Calculated properties

| Crystal | Space group | Method | Result |
|---|---|---|---|
| HgK2S2SnTe2 | Fmm2 | DFT-r2SCAN | unit cell volume 1203 Å³; number of atoms in the cell 32; volume per atom 37.58 Å³ |
| BaPb3S2Se2 | R-3m | DFT-PBEsol | unit cell volume (hexagonal axes, 24 atoms) 685.3 Å³ |
| Cd8S7Se | P2/m | DFT-PBEsol | unit cell volume 321.1 Å³; number of atoms in the cell 16; volume per atom 20.07 Å³ |
| GePbSSe | Pmm2 | DFT-PBE | unit cell volume (Z = 1) 106.8 Å³ |
| C3Ge2 | R3m | GFN1-xTB (tight binding) | unit cell volume (hexagonal axes, Z = 6) 342.6 Å³ |
| CdGeO6Te | P-31m | MACE-MPA-0 (machine-learned potential) | unit cell volume 244.1 Å³; number of atoms in the cell 18 |
| Fe2Mn3Ni2 | R3m | SevenNet-l3i5 (machine-learned potential) | unit cell volume (hexagonal axes) 221.3 Å³; number of atoms in the cell 21; volume per atom 10.54 Å³ |
| Mo8NdO30Y3 | P1 | DFT-HSE06 | unit cell volume 693.8 Å³; number of atoms in the cell 42; volume per atom 16.52 Å³ |
| H2Mn | Fm-3m | r²SCANh | unit cell volume (12 atoms) 82.92 Å³ |
| Ac2CdO4 | I4/mmm | DFT-PBEsol | unit cell volume 230.0 Å³; number of formula units Z 2; volume per atom 16.43 Å³ |
| Ba3InSb4Sc | Pmn2_1 | DFT-r2SCAN | unit cell volume (18 atoms) 712.4 Å³ |
| C2Hf2Ti | C2/m | DFT-r2SCAN | unit cell volume 280.4 Å³; number of atoms in the cell 20 |
| Bi4Mn5Ni2 | F-43m | DFT-r2SCAN | unit cell volume (88 atoms) 1790 Å³ |
| Cu3K3S7Th2 | Cmcm | DFT-HSE06 | unit cell volume (Z = 4) 1441 Å³; volume per atom 24.02 Å³ |
| BiHgPSr2 | P2_1/m | DFT (LDA) | unit cell volume 300.0 Å³; number of atoms in the cell 10 |
| Bi2Se3 | P-3m1 | PBEsol+D3(BJ) | unit cell volume (Z = 1) 138.0 Å³ |